We ran r²SCAN on AuFePt6 in No. 123 and found that its reflectance at 450 nm is 68 %, its reflectance at 550 nm is 71 %, its reflectance at 633 nm is 73 % and its reflectance at 650 nm is 73 %.
When IrLaSr in No. 11 is calculated with r²SCAN, the reflectance at 450 nm is 39 %, the reflectance at 550 nm is 38 %, the reflectance at 633 nm is 40 % and the reflectance at 650 nm is 42 %.